Compound & Symmetry & Theory & Remark & Result \\
\hline
BiSc2I2 & R-3m, no. 166 & r²SCAN+D4 & - & unit cell volume (hexagonal axes) 472.8 Å³; number of formula units Z 3 \\
NiCu4S5 & I-4, no. 82 & MACE-MPA-0 (machine-learned potential) & - & unit cell volume 353.4 Å³; number of formula units Z 2; volume per atom 17.67 Å³ \\
Sn3SrNb2O9 & P-3m1, no. 164 & MACE-MPA-0 (machine-learned potential) & - & unit cell volume 245.6 Å³; number of atoms in the cell 15; volume per atom 16.37 Å³ \\
Sn4SSe2Te & C2/m, no. 12 & PBEsol & - & unit cell volume 427.4 Å³; number of formula units Z 2 \\
TiPd2Al3 & P4/mmm & r²SCAN & - & unit cell volume (Z = 1) 89.16 Å³; volume per atom 14.86 Å³ \\
scheelite SrWO4 & I41/a & PET-OMAD-S (machine-learned potential) & - & unit cell volume 346.1 Å³; number of formula units Z 4; volume per atom 14.42 Å³ \\
SnSeS & P-3m1, no. 164 & PBE+D3(BJ) & - & unit cell volume (6 atoms) 144.1 Å³ \\
YPd2Be2 & I4/mmm, no. 139 & r²SCAN & - & unit cell volume 150.8 Å³; number of atoms in the cell 10 \\
Hf3TiPt6 & Amm2, no. 38 & MACE-MPA-0 (machine-learned potential) & - & unit cell volume 348.1 Å³; number of atoms in the cell 20 \\
LiIrSn2 & Cmcm, no. 63 & PET-OMat-S (machine-learned potential) & doubtful: it relaxed to a cell whose proportions differ from the given one's by over 8% & unit cell volume 326.9 Å³; number of atoms in the cell 16; volume per atom 20.43 Å³ \\
lime (CaO) & - & rSCAN & - & unit cell volume 110.3 Å³; number of formula units Z 4; volume per atom 13.78 Å³ \\
cubic perovskite SrFeO3 & Pm-3m & PET-OMat-S (machine-learned potential) & - & unit cell volume 59.46 Å³; number of atoms in the cell 5; volume per atom 11.89 Å³ \\
CoMn2F6 & C2/c, no. 15 & r²SCAN+U & - & unit cell volume 400.0 Å³; number of formula units Z 4; volume per atom 11.11 Å³ \\
m-ZrO2 & - & PBEsol & - & unit cell volume (12 atoms) 139.5 Å³ \\
BaZrNbSe5 & P1, no. 1 & r²SCAN & - & unit cell volume 1855 Å³; number of atoms in the cell 64; volume per atom 28.98 Å³ \\
zinc-blende SnC & F-43m, no. 216 & PBEsol+D3(BJ) & - & unit cell volume 124.5 Å³; number of formula units Z 4 \\
InBiGaAlSb4 & Aem2, no. 39 & r²SCAN & - & unit cell volume (Z = 4) 1093 Å³ \\
Rh2Pd5Au6Hg2Cd12 & C2/m & r²SCAN & - & unit cell volume 1935 Å³; number of formula units Z 4; volume per atom 17.92 Å³ \\
MgNb2Se4 & C2/m, no. 12 & r²SCAN & - & unit cell volume 292.0 Å³; number of formula units Z 2 \\
Ru2Ag3As5 & Pnma, no. 62 & r²SCAN+rVV10 & - & unit cell volume 721.6 Å³; number of atoms in the cell 40 \\
ZrSeS & P21/m, no. 11 & r²SCAN+rVV10 & - & unit cell volume (Z = 2) 146.4 Å³; volume per atom 24.40 Å³ \\
LiSc4Al3 & R-3m, no. 166 & r²SCAN & - & unit cell volume (hexagonal axes, 24 atoms) 469.7 Å³ \\
Mo2Ag2Cu & I4mm, no. 107 & SevenNet-0 (machine-learned potential) & - & unit cell volume 152.4 Å³; number of formula units Z 2; volume per atom 15.24 Å³ \\
NaBaHfTaO6 & F-43m, no. 216 & HSE06 & - & unit cell volume 538.4 Å³; number of formula units Z 4 \\